Calculated properties

Within r2SCAN+rVV10, KLiSnS2 in C2/m is found to have an energy above the convex hull of 34 meV/atom, a cohesive energy (E_coh) of 3.52 eV per atom, a D_calc of 2.95 g/cc and an energy of formation including the spin-orbit interaction of -1.089 eV per atom.
Na6CuF12 in R-3 was studied in DFT-r2SCAN, where its energy above the convex hull equals 31 meV/atom, its cohesive energy (E_coh) equals 3.34 eV per atom and its D_calc equals 2.89 g/cc.
Within r2SCAN+U, V4O7F5 in P1 is found to have an energy above the convex hull of 17 meV/atom and a D_calc of 3.52 g/cc.
Within r2SCAN+U, Cs2KPuBr5 in Cmc21 is found to have an energy above the convex hull of 32 meV/atom and a D_calc of 4.11 g/cc.